Calculated properties

r2SCAN with the coupling to phonons run on Hf₄ZrC₅ [I4/m, No. 87] finished: electronic specific heat coefficient γ calculated with r2SCAN = 3.35 mJ/(mol K²)
r2SCAN with the coupling to phonons run on Sc₄AsS₃ [I4/mmm, No. 139] finished: electronic specific heat coefficient γ calculated with r2SCAN = 13.16 mJ/(mol K²)
r2SCAN with the coupling to phonons run on Ti₇NbN₈ [Fm3̄m, No. 225] finished: electronic specific heat coefficient γ calculated with r2SCAN = 30.33 mJ/(mol K²)
r2SCAN with the coupling to phonons run on HoPt₇Ge₂ [I4/mmm, No. 139] finished: electronic specific heat coefficient γ calculated with r2SCAN = 7.40 mJ/(mol K²)